tetragonal calcium carbide (I4/mmm), carbon vacancy (VC); r2SCAN with HSE06 band edges; zero phonon line (hole capture at charge 0): 1.67 eV; relaxation energy (hole capture at charge 0): 0.86 eV; mean phonon energy (hole capture at charge 0): 34 meV; lower bound on the Huang Rhys factor (hole capture at charge 0): 25.2; classical barrier to nonradiative capture (hole capture at charge 0): 0.19 eV; emission peak if radiative (hole capture at charge 0): 0.81 eV
monoclinic NaY(PO₄)F (C2/m), magnesium-for-sodium substitution (MgNa); r2SCAN with HSE06 band edges; zero phonon line (hole capture at charge 0): 6.43 eV; relaxation energy (hole capture at charge 0): 1.69 eV; mean phonon energy (hole capture at charge 0): 47 meV; lower bound on the Huang Rhys factor (hole capture at charge 0): 35.6; classical barrier to nonradiative capture (hole capture at charge 0): 3.31 eV; emission peak if radiative (hole capture at charge 0): 4.73 eV
orthorhombic CuMgVO₄ (Cmcm), aluminum-for-magnesium substitution (Al_Mg); r2SCAN with HSE06 band edges (remark: further charges may be stable); zero phonon line (hole capture at charge 0): 1.95 eV; relaxation energy (hole capture at charge 0): 0.41 eV; mean phonon energy (hole capture at charge 0): 79 meV; lower bound on the Huang Rhys factor (hole capture at charge 0): 5.2; classical barrier to nonradiative capture (hole capture at charge 0): 1.42 eV; emission peak if radiative (hole capture at charge 0): 1.53 eV
monoclinic Li₅TaO₅ (C2/m), fluorine-for-oxygen substitution (FO), site 4i at 0.16 0 0.82; r2SCAN with HSE06 band edges (remark: further charges may be stable); zero phonon line (hole capture at charge 0): 4.48 eV; relaxation energy (hole capture at charge 0): 1.04 eV; mean phonon energy (hole capture at charge 0): 91 meV; lower bound on the Huang Rhys factor (hole capture at charge 0): 11.4; classical barrier to nonradiative capture (hole capture at charge 0): 2.87 eV; emission peak if radiative (hole capture at charge 0): 3.45 eV
orthorhombic Y₃O₄Br (Cmcm), interstitial yttrium (Yᵢ); r2SCAN with HSE06 band edges; zero phonon line (hole capture at charge +2): 4.31 eV; relaxation energy (hole capture at charge +2): 0.97 eV; mean phonon energy (hole capture at charge +2): 54 meV; lower bound on the Huang Rhys factor (hole capture at charge +2): 18.2; emission peak if radiative (hole capture at charge +2): 3.34 eV
cubic dimagnesium carbide (Fm3̄m), aluminum-for-carbon substitution (AlC); r2SCAN with HSE06 band edges; zero phonon line (hole capture at charge -1): 1.16 eV; relaxation energy (hole capture at charge -1): 0.30 eV; mean phonon energy (hole capture at charge -1): 53 meV; lower bound on the Huang Rhys factor (hole capture at charge -1): 5.7; classical barrier to nonradiative capture (hole capture at charge -1): 0.61 eV; emission peak if radiative (hole capture at charge -1): 0.86 eV
O1-nickel dioxide (P3̄m1), chlorine-for-oxygen substitution (ClO); r2SCAN+rVV10 with HSE06 band edges; zero phonon line (hole capture at charge 0): 1.67 eV; relaxation energy (hole capture at charge 0): 0.23 eV; mean phonon energy (hole capture at charge 0): 53 meV; lower bound on the Huang Rhys factor (hole capture at charge 0): 4.2; classical barrier to nonradiative capture (hole capture at charge 0): 2.31 eV; emission peak if radiative (hole capture at charge 0): 1.45 eV
orthorhombic Zn₂GaO₂N (Cmc2₁), nickel-for-zinc substitution (NiZn); r2SCAN with HSE06 band edges (remark: further charges may be stable); zero phonon line (electron capture at charge +1): 1.46 eV; relaxation energy (electron capture at charge +1): 0.54 eV; mean phonon energy (electron capture at charge +1): 67 meV; lower bound on the Huang Rhys factor (electron capture at charge +1): 8.1; classical barrier to nonradiative capture (electron capture at charge +1): 0.38 eV; emission peak if radiative (electron capture at charge +1): 0.91 eV
petedunnite (CaZnSi2O6) (C2/c), Zn vacancy; r2SCAN with HSE06 band edges (remark: further charges may be stable); zero phonon line (electron capture at charge -1): 4.33 eV; relaxation energy (electron capture at charge -1): 1.46 eV; mean phonon energy (electron capture at charge -1): 69 meV; lower bound on the Huang Rhys factor (electron capture at charge -1): 21.2; classical barrier to nonradiative capture (electron capture at charge -1): 1.41 eV; emission peak if radiative (electron capture at charge -1): 2.87 eV
hexagonal Sr₄Ta₂O₉ (P6₃/m), interstitial strontium (Srᵢ); r2SCAN with HSE06 band edges (remark: further charges may be stable); zero phonon line (hole capture at charge +1): 3.81 eV; relaxation energy (hole capture at charge +1): 1.10 eV; mean phonon energy (hole capture at charge +1): 65 meV; lower bound on the Huang Rhys factor (hole capture at charge +1): 16.8; classical barrier to nonradiative capture (hole capture at charge +1): 1.68 eV; emission peak if radiative (hole capture at charge +1): 2.72 eV
rhombohedral GaAlF₆ (R3̄), promethium-for-gallium substitution (PmGa); r2SCAN with HSE06 band edges (remark: further charges may be stable); zero phonon line (electron capture at charge +1): 6.74 eV; relaxation energy (electron capture at charge +1): 2.53 eV; mean phonon energy (electron capture at charge +1): 59 meV; lower bound on the Huang Rhys factor (electron capture at charge +1): 42.7; emission peak if radiative (electron capture at charge +1): 4.22 eV
Cd3BeS4 (I-42m), Ni on Cd's site, site 2a at 0 0 0; r2SCAN with HSE06 band edges; zero phonon line (hole capture at charge -1): 2.21 eV; relaxation energy (hole capture at charge -1): 0.33 eV; mean phonon energy (hole capture at charge -1): 36 meV; lower bound on the Huang Rhys factor (hole capture at charge -1): 9.1; classical barrier to nonradiative capture (hole capture at charge -1): 2.73 eV; emission peak if radiative (hole capture at charge -1): 1.88 eV
orthorhombic BeSnAsP (I2₁2₁2₁), tin vacancy (VSn); r2SCAN with HSE06 band edges; zero phonon line (electron capture at charge +1): 1.22 eV; relaxation energy (electron capture at charge +1): 0.27 eV; mean phonon energy (electron capture at charge +1): 27 meV; lower bound on the Huang Rhys factor (electron capture at charge +1): 9.8; classical barrier to nonradiative capture (electron capture at charge +1): 0.86 eV; emission peak if radiative (electron capture at charge +1): 0.96 eV
CdSbS2Cl (Pnma), Sb on Cd's site; r2SCAN with HSE06 band edges (remark: further charges may be stable); zero phonon line (electron capture at charge +3): 1.93 eV; relaxation energy (electron capture at charge +3): 0.49 eV; mean phonon energy (electron capture at charge +3): 33 meV; lower bound on the Huang Rhys factor (electron capture at charge +3): 14.5; classical barrier to nonradiative capture (electron capture at charge +3): 1.07 eV; emission peak if radiative (electron capture at charge +3): 1.44 eV
monoclinic BaB₂Se₄ (Cc), bromine-for-selenium substitution (BrSe), site 4a at 0.1 0.22 0.53; r2SCAN+rVV10 with HSE06 band edges; zero phonon line (hole capture at charge 0): 2.17 eV; relaxation energy (hole capture at charge 0): 0.92 eV; mean phonon energy (hole capture at charge 0): 41 meV; classical barrier to nonradiative capture (hole capture at charge 0): 0.42 eV; emission peak if radiative (hole capture at charge 0): 1.25 eV; emission width at 300 K (hole capture at charge 0): 0.56 eV
orthorhombic-I zirconia, interstitial zirconium (Zrᵢ); r2SCAN with HSE06 band edges (remark: further charges may be stable); zero phonon line (hole capture at charge +3): 3.45 eV; relaxation energy (hole capture at charge +3): 0.81 eV; mean phonon energy (hole capture at charge +3): 69 meV; lower bound on the Huang Rhys factor (hole capture at charge +3): 11.8; emission peak if radiative (hole capture at charge +3): 2.64 eV
orthorhombic BiInS₃ (Pnma), tin-for-bismuth substitution (SnBi); r2SCAN+rVV10 with HSE06 band edges (remark: further charges may be stable); zero phonon line (electron capture at charge 0): 1.16 eV; relaxation energy (electron capture at charge 0): 0.42 eV; mean phonon energy (electron capture at charge 0): 27 meV; lower bound on the Huang Rhys factor (electron capture at charge 0): 15.2; classical barrier to nonradiative capture (electron capture at charge 0): 0.33 eV; emission peak if radiative (electron capture at charge 0): 0.74 eV
SeO2 (P42/mbc), O vacancy, site 8h at 0.06 0.83 0; r2SCAN+rVV10 with HSE06 band edges (remark: further charges may be stable; The perfect crystal gains by a distortion that a defect or a carrier set off in another calculation, so it is probably unstable at 0 K, and these numbers are for the undistorted form); zero phonon line (electron capture at charge +1): 3.41 eV; relaxation energy (electron capture at charge +1): 0.91 eV; mean phonon energy (electron capture at charge +1): 52 meV; lower bound on the Huang Rhys factor (electron capture at charge +1): 17.5; classical barrier to nonradiative capture (electron capture at charge +1): 1.71 eV; emission peak if radiative (electron capture at charge +1): 2.50 eV
MgSnN2 (Pna21), interstitial N; r2SCAN with HSE06 band edges (remark: further charges may be stable); zero phonon line (hole capture at charge 0): 1.64 eV; relaxation energy (hole capture at charge 0): 0.84 eV; emission peak if radiative (hole capture at charge 0): 0.80 eV; emission width at 300 K (hole capture at charge 0): 0.66 eV
monoclinic Ba₂LaNbO₆ (C2/m), zirconium-for-lanthanum substitution (ZrLa); r2SCAN with HSE06 band edges (remark: further charges may be stable); zero phonon line (electron capture at charge +2): 3.54 eV; relaxation energy (electron capture at charge +2): 0.44 eV; mean phonon energy (electron capture at charge +2): 55 meV; emission peak if radiative (electron capture at charge +2): 3.11 eV
orthorhombic lanthanum tantalate, interstitial lanthanum (Laᵢ); HSE06 (remark: The perfect crystal gains by a distortion that a defect or a carrier set off in another calculation, so it is probably unstable at 0 K, and these numbers are for the undistorted form); zero phonon line (hole capture at charge +2): 4.52 eV; relaxation energy (hole capture at charge +2): 0.91 eV; mean phonon energy (hole capture at charge +2): 71 meV; lower bound on the Huang Rhys factor (hole capture at charge +2): 12.8; classical barrier to nonradiative capture (hole capture at charge +2): 3.61 eV; emission peak if radiative (hole capture at charge +2): 3.62 eV
trigonal Mg₂Al₂S₅ (P3̄m1), magnesium vacancy (VMg); r2SCAN+rVV10 with HSE06 band edges (remark: further charges may be stable); zero phonon line (electron capture at charge -1): 1.63 eV; relaxation energy (electron capture at charge -1): 0.59 eV; mean phonon energy (electron capture at charge -1): 42 meV; lower bound on the Huang Rhys factor (electron capture at charge -1): 14.2; classical barrier to nonradiative capture (electron capture at charge -1): 0.45 eV; emission peak if radiative (electron capture at charge -1): 1.03 eV
tetragonal barium titanate (P4mm), cobalt-for-barium substitution (CoBa); r2SCAN with HSE06 band edges (remark: further charges may be stable; By its imaginary polar vibration the perfect crystal would distort at 0 K, and these numbers are for the undistorted form); zero phonon line (hole capture at charge 0): 1.88 eV; classical barrier to nonradiative capture (hole capture at charge 0): 0.07 eV
Sr6SnO8 (Fm-3m), Mn on Sn's site; r2SCAN with HSE06 band edges (remark: further charges may be stable); zero phonon line (electron capture at charge +1): 3.20 eV; relaxation energy (electron capture at charge +1): 0.73 eV; mean phonon energy (electron capture at charge +1): 63 meV; lower bound on the Huang Rhys factor (electron capture at charge +1): 11.7; emission peak if radiative (electron capture at charge +1): 2.47 eV
rhombohedral indium fluoride (R3̄c), interstitial indium (Inᵢ); r2SCAN with HSE06 band edges (remark: further charges may be stable); zero phonon line (hole capture at charge +2): 4.15 eV; relaxation energy (hole capture at charge +2): 1.46 eV; mean phonon energy (hole capture at charge +2): 46 meV; lower bound on the Huang Rhys factor (hole capture at charge +2): 32.1; classical barrier to nonradiative capture (hole capture at charge +2): 1.23 eV; emission peak if radiative (hole capture at charge +2): 2.69 eV
orthorhombic magnesium niobate (Pbcn), nitrogen-for-oxygen substitution (NO), site 8d at 0.24 0.38 0.42; r2SCAN with HSE06 band edges (remark: further charges may be stable); zero phonon line (electron capture at charge 0): 3.09 eV; relaxation energy (electron capture at charge 0): 1.15 eV; mean phonon energy (electron capture at charge 0): 60 meV; lower bound on the Huang Rhys factor (electron capture at charge 0): 19.1; emission peak if radiative (electron capture at charge 0): 1.95 eV
SrCa5O6 (C2/m), interstitial O; r2SCAN with HSE06 band edges; zero phonon line (hole capture at charge -2): 3.09 eV; relaxation energy (hole capture at charge -2): 1.30 eV; mean phonon energy (hole capture at charge -2): 47 meV; lower bound on the Huang Rhys factor (hole capture at charge -2): 27.8; classical barrier to nonradiative capture (hole capture at charge -2): 0.62 eV; emission peak if radiative (hole capture at charge -2): 1.79 eV
matlockite-type bismuth oxychloride, carbon-for-oxygen substitution (CO); r2SCAN+rVV10 with HSE06 band edges (remark: further charges may be stable); zero phonon line (hole capture at charge +2): 1.92 eV; relaxation energy (hole capture at charge +2): 0.62 eV; mean phonon energy (hole capture at charge +2): 72 meV; classical barrier to nonradiative capture (hole capture at charge +2): 0.68 eV; emission peak if radiative (hole capture at charge +2): 1.30 eV; emission width at 300 K (hole capture at charge +2): 0.53 eV
rhombohedral Ba₂LaSbO₆ (R3̄), magnesium-for-lanthanum substitution (MgLa); r2SCAN with HSE06 band edges; zero phonon line (electron capture at charge 0): 4.79 eV; relaxation energy (electron capture at charge 0): 1.17 eV; mean phonon energy (electron capture at charge 0): 47 meV; lower bound on the Huang Rhys factor (electron capture at charge 0): 24.6; classical barrier to nonradiative capture (electron capture at charge 0): 2.81 eV; emission peak if radiative (electron capture at charge 0): 3.63 eV
rhombohedral LiTbSe₂ (R3̄m), zirconium-for-terbium substitution (ZrTb); r2SCAN with HSE06 band edges (remark: further charges may be stable); zero phonon line (hole capture at charge 0): 1.85 eV; relaxation energy (hole capture at charge 0): 0.36 eV; mean phonon energy (hole capture at charge 0): 23 meV; lower bound on the Huang Rhys factor (hole capture at charge 0): 15.5; classical barrier to nonradiative capture (hole capture at charge 0): 1.55 eV; emission peak if radiative (hole capture at charge 0): 1.49 eV
cubic Sr₃BiN (Pm3̄m), bismuth-on-nitrogen antisite defect (BiN); r2SCAN+rVV10 with HSE06 band edges; zero phonon line (electron capture at charge +1): 0.75 eV; relaxation energy (electron capture at charge +1): 0.17 eV; emission peak if radiative (electron capture at charge +1): 0.59 eV; emission width at 300 K (electron capture at charge +1): 0.22 eV
monoclinic LaCuS₂ (P2₁/c), cobalt-for-copper substitution (CoCu); r2SCAN with HSE06 band edges; zero phonon line (electron capture at charge +1): 1.40 eV; relaxation energy (electron capture at charge +1): 0.31 eV; mean phonon energy (electron capture at charge +1): 24 meV; lower bound on the Huang Rhys factor (electron capture at charge +1): 12.9; classical barrier to nonradiative capture (electron capture at charge +1): 0.97 eV; emission peak if radiative (electron capture at charge +1): 1.09 eV